| formula | space group | theory | remark | net magnetic moment [μB per formula unit] |
|---|---|---|---|---|
| monoclinic MnNi$_{10}$ | C2/m | PBEsol+SOC | another spin order may be lower | 9.06 |
| tetragonal Ta$_{2}$NbPb | P4/nmm | r²SCAN+rVV10 | - | 0.00 |
| monoclinic Be$_{2}$PO$_{2}$F$_{5}$ | Cm | PBE | - | 0.00 |
| cubic VNi | Pm$\bar{3}$m | r²SCAN+rVV10 | another spin order may be lower | 2.39 |
| triclinic (H$_{3}$O)Cs$_{3}$(SO$_{4}$)$_{2}$·H$_{2}$O | P1 | r2SCAN | - | 0.00 |
| tetragonal Mn$_{2}$Fe$_{4}$Al$_{3}$In$_{3}$ | I4/mmm | PBEsol | doubtful: two programs disagree under PBEsol; another spin order may be lower | 11.73 |
| half-Heusler HfRhSb | - | r²SCAN+rVV10 | - | 0.00 |
| orthorhombic RbCH$_{4}$(HF$_{2}$) | Imm2 | r²SCAN+D3 | - | 0.00 |
| Cs2PbI2Cl2 | I4/mmm | HSE06 | - | 0.00 |
| beta″-MgAl$_{3}$ | - | r2SCAN | - | 0.00 |
| orthorhombic CsCuHfSe$_{3}$ | Cmcm | PBE | - | 0.00 |
| tetragonal CdZnS$_{2}$ | P$\bar{4}$m2 | HSE06 | - | 0.00 |
| OsBeGe | Fdd2 | r2SCAN | - | 0.00 |
| tetragonal TiAgCoAl | P4mm | PBE | another spin order may be lower | 0.72 |
| orthorhombic Y$_{3}$Ru | Pnma | r2SCAN | - | 0.00 |
| orthorhombic Ni$_{7}$Cu$_{4}$Si | Pmmm | r2SCAN | the magnetic order is undecided | 1.95 |
| cubic CrFeCoSi | F$\bar{4}$3m | MGGAC | - | 2.99 |
| trigonal Th$_{3}$ReSi$_{4}$Cl | P$\bar{3}$m1 | r²SCAN+rVV10 | - | 0.00 |
| tetragonal MgNi$_{5}$As$_{4}$ | P4$_{2}$mc | r²SCAN+rVV10 | - | 0.00 |
| orthorhombic Sc$_{3}$IrO$_{7}$ | C222$_{1}$ | r²SCAN+rVV10 | - | 0.00 |
| Ag2BeGeTe4 | I-4 | HSE06+D3 | - | 0.00 |
| monoclinic LuMg$_{2}$NbN$_{4}$ | C2/c | r2SCAN | - | 0.00 |
| LiBe3O2F3 | I-4m2 | r2SCAN | - | 0.00 |
| orthorhombic Cs$_{3}$OCl | Pnma | r2SCAN | - | 0.00 |
| Fe2Se3 | Cc | r2SCAN | - | 0.00 |
| Zr4Cu7Al4 | I-42m | r2SCAN | - | 0.00 |
| orthorhombic K$_{2}$PtSb$_{2}$ | Cmmm | r2SCAN | - | 0.00 |
| tetragonal GdCoC | P4$_{2}$/mmc | r2SCAN | - | 0.00 |
| tetragonal Ta$_{4}$Ir$_{3}$Pd | P4/mmm | r2SCAN | - | 0.00 |
| triclinic MgAl$_{2}$Si$_{10}$O$_{24}$ | P1 | r2SCAN | - | 0.00 |
| triclinic GdSc$_{5}$TeO$_{12}$ | P1 | r2SCAN | another spin order may be lower | 7.00 |
| triclinic Li$_{4}$Ni$_{3}$Mn$_{3}$O$_{12}$ | P$\bar{1}$ | r²SCAN+U | the magnetic order is undecided | 9.00 |